Simulation summary

- (011)-oriented orthorhombic MgNiIn surface (Fddd, no. 70), spin-restricted: DFT (r2SCAN) surface formation energy 1.05 J/m²
- bixbyite Al2O3 (Ia-3): hybrid DFT (HSE06) (remark: doubtful: it includes the strain energy of another functional's geometry) formation energy per atom -3.12 eV per atom; vs observed: Al2O3 (phase not stated): formation enthalpy -1669.8 kJ/mol (298 K)